With DFT (r2SCAN), we obtain for Pb4MgIn2O8 (P-1) a heat of formation of -1.5 eV atom⁻¹.
Calculations on triclinic niobium oxyphosphate (P1, #1) (spin-unpolarized) with DFT (r2SCAN) yield a heat of formation of -2.7 eV atom⁻¹.